Simulation summary

Q: What does the study of a defect in DD-RSH-CAM (with r2SCAN+rVV10's lattice and size correction) give for In on the As site (In_{As}) in cubic In7AlAs8 (space group F-43m)?
A: The defect's donor level by DD-RSH-CAM, below the conduction-band bottom is 0.36 eV and the defect's deepest level by DD-RSH-CAM, from the nearer band edge is 0.36 eV.

Task: estimate the r2SCAN with HSE06 band edges result for a Sr monovacancy (V_{Sr}) in orthorhombic SrCa3Ge2 (space group Pmc21) (remark: further charges may be stable).
Answer: unpaired electrons (charge +1) 1 and unpaired electrons (charge -2) 0.00

Task: estimate the r2SCAN shifted to the HSE06 gap result for orthorhombic Sr3WO5Cl2 (space group Cmcm).
Answer: refractive index at 589 nm (along a) 1.87, refractive index at 589 nm (along b) 1.83 and refractive index at 589 nm (along c) 1.87

Q: What does r2SCAN+rVV10 give for amorphous Si87Al13 oxide (remark: a learned potential made the glass; the cells have voids)?
A: The electronic dielectric constant is 2.18 and the static dielectric constant is 4.11.